With PET-OMat-S (machine-learned potential), we obtain for NaIn4I5 (R-3m) a volume of the conventional unit cell (hexagonal axes) of 1259 Å³ and a number of formula units Z of 3.
Calculations on ScZrCuZn (F-43m) with r2SCAN meta-GGA yield a unit cell volume of 284.8 Å³, a number of formula units Z of 4 and a volume per atom of 17.80 Å³.